Simulation summary

Co1 Gd1 O6 Te1 (P$\bar{3}$1c); r2SCAN+U; effective hole mass parallel to the ab plane: 8.3 m0; hole mass parallel to the c-axis: 7.0 m0
Pbcm TlF(001) on R-3m MgAl2Se4(0001); r2SCAN+rVV10; ideal work of separation: 0.228 J/m²; minimum atom–atom distance between film and substrate: 3.57 Å; interface dipole barrier: 0.0563 eV
Ca2 Ir1 Ni4 Sb3 (P$\bar{4}$m2); r²SCAN; magnetic moment per atom: 0.1 μB/atom
chalcopyrite CuBS$_{2}$; an optimally tuned hybrid (PBE-based, with a spin-orbit correction); computed band gap indirectness (E$_{dir}$ − E$_{g}$) from the optimally tuned hybrid: 0.00 eV
Ba2 H5 Ni1 (P4/nmm); r²SCAN; magnetic moment per atom: 0.0 μB/atom
Hf2TiRh (P4/mmm); r²SCAN; small-sphere absorption in water over the 400–700 nm range: 16 μm²/μm³; small-sphere absorption in water over the 700–1350 nm range: 4.0 μm²/μm³
PdBi2 (Fm-3m); r2SCAN+rVV10; CIELAB lightness L*: 84; redness (a*): -1; b*: -4; chroma in the CIE L*a*b* colour space: 5
As4 Ca2 Mn1 Pd3 (P$\bar{4}$m2); r²SCAN; average partial charge on calcium by Bader partitioning: 1.46 e; average partial charge on manganese by Bader partitioning: 0.82 e; average partial charge on palladium by Bader partitioning: -0.52 e; average partial charge on arsenic by Bader partitioning: -0.55 e